DFT results

DFT-r2SCAN gives tetragonal ScAg$_{3}$Zn$_{4}$ (#123) an abs. cross section per particle volume (small sphere in water, 400–700 nm) of 16 μm²/μm³ and an abs. cross section per particle volume (small sphere in water, 700–1350 nm) of 5.0 μm²/μm³.
DFT-r2SCAN gives Mg2Ni (I4/mmm) an abs. cross section per particle volume (small sphere in water, 400–700 nm) of 14 μm²/μm³ and an abs. cross section per particle volume (small sphere in water, 700–1350 nm) of 6.4 μm²/μm³.
DFT-r2SCAN predicts that Sc2RhAs2 (P63/mmc) has an abs. cross section per particle volume (small sphere in water, 400–700 nm) of 12 μm²/μm³ and an abs. cross section per particle volume (small sphere in water, 700–1350 nm) of 5.9 μm²/μm³.
DFT-r2SCAN gives Ca2AuZn4Si3 (P-4m2) an abs. cross section per particle volume (small sphere in water, 400–700 nm) of 11 μm²/μm³ and an abs. cross section per particle volume (small sphere in water, 700–1350 nm) of 7.9 μm²/μm³.
DFT-r2SCAN predicts that tetragonal Mg$_{2}$IrAu (#139) has an abs. cross section per particle volume (small sphere in water, 400–700 nm) of 19 μm²/μm³ and an abs. cross section per particle volume (small sphere in water, 700–1350 nm) of 4.8 μm²/μm³.
DFT-r2SCAN predicts that hexagonal Sc$_{6}$RuGa$_{2}$ (#189) has an abs. cross section per particle volume (small sphere in water, 400–700 nm) of 17 μm²/μm³ and an abs. cross section per particle volume (small sphere in water, 700–1350 nm) of 6.7 μm²/μm³.
DFT-r2SCAN gives tetragonal TiNiAu (#107) an abs. cross section per particle volume (small sphere in water, 400–700 nm) of 7.2 μm²/μm³ and an abs. cross section per particle volume (small sphere in water, 700–1350 nm) of 3.9 μm²/μm³.
DFT-r2SCAN gives Zr2Ir2Au (P4/mbm) an abs. cross section per particle volume (small sphere in water, 400–700 nm) of 13 μm²/μm³ and an abs. cross section per particle volume (small sphere in water, 700–1350 nm) of 5.8 μm²/μm³.
DFT-r2SCAN predicts that tetragonal ScTaFe$_{2}$ (#123) has an abs. cross section per particle volume (small sphere in water, 400–700 nm) of 8.9 μm²/μm³ and an abs. cross section per particle volume (small sphere in water, 700–1350 nm) of 4.4 μm²/μm³.
r2SCAN+rVV10 gives hexagonal Sb$_{2}$Te an abs. cross section per particle volume (small sphere in water, 400–700 nm) of 7.2 μm²/μm³ and an abs. cross section per particle volume (small sphere in water, 700–1350 nm) of 1.9 μm²/μm³.
DFT-r2SCAN predicts that Fe2AlB2 (P4/mbm) has an abs. cross section per particle volume (small sphere in water, 400–700 nm) of 13 μm²/μm³ and an abs. cross section per particle volume (small sphere in water, 700–1350 nm) of 3.9 μm²/μm³.
DFT-r2SCAN predicts that tetragonal Y$_{3}$AuZn$_{2}$ (#123) has an abs. cross section per particle volume (small sphere in water, 400–700 nm) of 20 μm²/μm³ and an abs. cross section per particle volume (small sphere in water, 700–1350 nm) of 7.2 μm²/μm³.
DFT-r2SCAN gives Pt3Si (C2/m) an abs. cross section per particle volume (small sphere in water, 400–700 nm) of 13 μm²/μm³ and an abs. cross section per particle volume (small sphere in water, 700–1350 nm) of 4.0 μm²/μm³.
DFT-r2SCAN gives tetragonal Sr$_{2}$Pd$_{4}$AgIn$_{3}$ (#115) an abs. cross section per particle volume (small sphere in water, 400–700 nm) of 34 μm²/μm³ and an abs. cross section per particle volume (small sphere in water, 700–1350 nm) of 4.4 μm²/μm³.
DFT-r2SCAN predicts that monoclinic Sc$_{6}$Pt$_{5}$Ga (#10) has an abs. cross section per particle volume (small sphere in water, 400–700 nm) of 26 μm²/μm³ and an abs. cross section per particle volume (small sphere in water, 700–1350 nm) of 6.2 μm²/μm³.
DFT-r2SCAN gives tetragonal Rh$_{2}$FeIn (#123) an abs. cross section per particle volume (small sphere in water, 400–700 nm) of 11 μm²/μm³ and an abs. cross section per particle volume (small sphere in water, 700–1350 nm) of 3.0 μm²/μm³.
DFT-r2SCAN gives orthorhombic Y$_{2}$FeSi (#38) an abs. cross section per particle volume (small sphere in water, 400–700 nm) of 19 μm²/μm³ and an abs. cross section per particle volume (small sphere in water, 700–1350 nm) of 6.2 μm²/μm³.
DFT-r2SCAN gives tetragonal Mg$_{2}$TiPt$_{9}$ (#123) an abs. cross section per particle volume (small sphere in water, 400–700 nm) of 10 μm²/μm³ and an abs. cross section per particle volume (small sphere in water, 700–1350 nm) of 3.5 μm²/μm³.
DFT-r2SCAN predicts that tetragonal EuZn$_{2}$Si$_{2}$ (#139) has an abs. cross section per particle volume (small sphere in water, 400–700 nm) of 11 μm²/μm³ and an abs. cross section per particle volume (small sphere in water, 700–1350 nm) of 5.5 μm²/μm³.
DFT-r2SCAN gives hexagonal Mg$_{2}$Co$_{3}$P (#194) an abs. cross section per particle volume (small sphere in water, 400–700 nm) of 14 μm²/μm³ and an abs. cross section per particle volume (small sphere in water, 700–1350 nm) of 4.6 μm²/μm³.
DFT-r2SCAN gives MgCoSi (P4/nmm) an abs. cross section per particle volume (small sphere in water, 400–700 nm) of 20 μm²/μm³ and an abs. cross section per particle volume (small sphere in water, 700–1350 nm) of 7.0 μm²/μm³.
r2SCAN+rVV10 gives orthorhombic La$_{2}$NiAs (#63) an abs. cross section per particle volume (small sphere in water, 400–700 nm) of 17 μm²/μm³ and an abs. cross section per particle volume (small sphere in water, 700–1350 nm) of 8.6 μm²/μm³.
DFT-r2SCAN predicts that tetragonal La$_{2}$MgAu$_{3}$Ga$_{4}$ (#115) has an abs. cross section per particle volume (small sphere in water, 400–700 nm) of 19 μm²/μm³ and an abs. cross section per particle volume (small sphere in water, 700–1350 nm) of 6.8 μm²/μm³.
DFT-r2SCAN gives tetragonal La$_{2}$Cu$_{4}$Ga$_{3}$Si (#115) an abs. cross section per particle volume (small sphere in water, 400–700 nm) of 21 μm²/μm³ and an abs. cross section per particle volume (small sphere in water, 700–1350 nm) of 6.2 μm²/μm³.